PBEsol+DMFT gives the (001) surface of Pd4Te in P-42_1c (11.5 Å thick) a Sommerfeld coefficient of 7.040 mJ/(mol K²).
r2SCAN+rVV10 predicts that LaSrSe2 in R-3m has an energy above the convex hull of 48 meV per atom, a cohesive energy (E_coh) of 5.18 eV/atom, a DOS at the Fermi level of 0.44 per eV per atom, a Sommerfeld parameter γ from the bare DOS at EF of 4.16 mJ/(mol K²) and a mass per unit volume of 5.51 g/cc.
r²SCAN gives Sn2Cu2Ce in P4/nmm an energy above the convex hull of 0.0 meV per atom, a cohesive energy (E_coh) of 4.10 eV/atom, a DOS at the Fermi level of 0.46 per eV per atom, a Sommerfeld parameter γ from the bare DOS at EF of 5.45 mJ/(mol K²), a mass per unit volume of 7.93 g/cc and an E_form (SOC) of -0.438 eV/atom.
r2SCAN+U+rVV10 gives TiAl2Br8 in C2/c a S_vib(50 K) of 92 J/(mol K), a S_vib(100 K) of 202 J/(mol K), a S_vib(200 K) of 352 J/(mol K), a S_vib(298 K) of 451 J/(mol K), a S_vib(600 K) of 635 J/(mol K) and a S_vib(1000 K) of 773 J/(mol K).
r2SCAN+rVV10 gives YLa3Ca3S8 in R-3m an energy above the convex hull of 72 meV per atom, a cohesive energy (E_coh) of 5.64 eV/atom, a DOS at the Fermi level of 0.29 per eV per atom, a Sommerfeld parameter γ from the bare DOS at EF of 10.2 mJ/(mol K²) and a mass per unit volume of 3.86 g/cc.
r²SCAN gives IrRuLaSi2 in I-4m2 an energy above the convex hull of 0.0 meV per atom, a cohesive energy (E_coh) of 6.40 eV/atom, a DOS at the Fermi level of 0.45 per eV per atom, a Sommerfeld parameter γ from the bare DOS at EF of 5.30 mJ/(mol K²), a mass per unit volume of 9.13 g/cc and an E_form (SOC) of -1.058 eV/atom.
r2SCAN, harmonic, at constant volume gives RuSc2Ge in F-43m a harmonic vibrational heat capacity at 298 K calculated with r2SCAN of 92.8 J/(mol K).
PBEsol+DMFT gives AlCo2Ti in P4/mmm a Sommerfeld coefficient of 13.208 mJ/(mol K²).
PBEsol+DMFT gives GaPtNiCa2 in Imm2 (at 6 GPa) a Sommerfeld coefficient of 5.460 mJ/(mol K²).
PBEsol+DMFT predicts that Ir9Ti2Hf in P-3m1 has a Sommerfeld coefficient of 20.93 mJ/(mol K²).
PBEsol+DMFT predicts that MoRuFe2 in P4/mmm (remark: not the ground state) has a Sommerfeld coefficient of 20.284 mJ/(mol K²).
r²SCAN predicts that Au5Sn has a volumetric change from elements to compound of -4.27 %, a ΔHf of -16.14 kJ/mol, an energy relative to competing phases of 21.06 kJ/mol, a Young's modulus of 48.600 GPa, a bulk modulus of elasticity of 130.1 GPa and a shear modulus (μ) of 16.9 GPa.
r²SCAN gives AlMnV in I4mm a cohesive energy (E_coh) of 4.16 eV/atom, a DOS at the Fermi level of 0.31 per eV per atom, a Sommerfeld parameter γ from the bare DOS at EF of 2.19 mJ/(mol K²) and a mass per unit volume of 5.28 g/cc.
r²SCAN gives Ti4ZnInC2 in P-6m2 an energy above the convex hull of 39 meV per atom, a cohesive energy (E_coh) of 5.43 eV/atom, a DOS at the Fermi level of 0.48 per eV per atom, a Sommerfeld parameter γ from the bare DOS at EF of 9.04 mJ/(mol K²) and a mass per unit volume of 5.72 g/cc.
r²SCAN gives In11NiLa3 in P4/mmm an energy above the convex hull of 7 meV per atom, a cohesive energy (E_coh) of 3.37 eV/atom, a DOS at the Fermi level of 0.45 per eV per atom, a Sommerfeld parameter γ from the bare DOS at EF of 15.9 mJ/(mol K²) and a mass per unit volume of 7.56 g/cc.
r2SCAN+rVV10 predicts that CsSeCN in Pnma has a constant-volume heat capacity at 50 K of 44.8 J/(mol K), a constant-volume heat capacity at 100 K of 60.4 J/(mol K), a constant-volume heat capacity at 200 K of 74.0 J/(mol K), a constant-volume heat capacity at 298 K of 81.6 J/(mol K), a constant-volume heat capacity at 600 K of 90.0 J/(mol K) and a constant-volume heat capacity at 1000 K of 94.4 J/(mol K).